Within r2SCAN, InNbB2O6 (Pmn21) (remark: has imaginary modes; without LO-TO splitting) is found to have a maximum zone-center phonon frequency (no LO-TO splitting) of 1508 cm⁻¹.
Sn on O-terminated diamond(001) was studied in r2SCAN with HSE06 band edges (remark: this method failed its lab check), where its Schottky barrier to the conduction band equals 3.93 eV and its Schottky barrier to the valence band equals 1.37 eV.
Within HSE06, ordered Cd₀.₅Zn₀.₅S (P4̄m2) (+1.6% [001] uniaxial strain) is found to have a computed bandgap energy of 2.33 eV.
Within r2SCAN+U, BaCu₂F₆ (C2/m) is found to have a magnetization M of 0.00 μB/atom.